First-principles data

Ga2TeSSe [Cc] by vdW-DF3-opt2 => cell volume (20 atoms) 562.6 Å³
Cu2AuAgSr2Si4 [C222] by HSE12s => cell volume 378.5 Å³, number of formula units Z 2
AuLiTe2 [P3m1] by SevenNet-l3i5 (machine-learned potential) => cell volume 111.1 Å³, number of formula units Z 1
alpha-sodium disulfide by PET-OMat-S (machine-learned potential) => cell volume 275.2 Å³, number of atoms in the cell 12